Simulation summary

Ag4SnP10 (R3m), holes by HSE06 + SOC → maximum PF/τ at 900 K with a Seebeck coefficient of at least 100 μV/K in magnitude 13 ×10¹⁰ W/(m K² s)
Cu3TiTe2Se2 (Cmm2) by r2SCAN meta-GGA → C44 16.9 GPa, C55 18.1 GPa, C66 18.5 GPa
RbVO(P2O7) (P21/c) by r2SCAN meta-GGA → incompressibility 28 GPa
BaSrTl4O4 (P2/m) by N12 → me* 0.31 m_e
TiSi2 (P3_212), As-for-Ti substitution (As_Ti), 1 out of 9 by mBEEF (remark: doubtful: it includes the strain energy of another functional's geometry) → substitution energy E_sub 4.0 eV
TiTa2Cr (P4/mmm) by MACE-MPA-0 (machine-learned potential) → min. optical phonon freq. at Γ (imag. as negative) 75.99 1/cm
YMn3Al9 (C2/m) by SevenNet-0 (machine-learned potential) → volume 15 Å³/atom
Sc3Sb2 (R-3m) by r2SCAN meta-GGA → volume 26 Å³/atom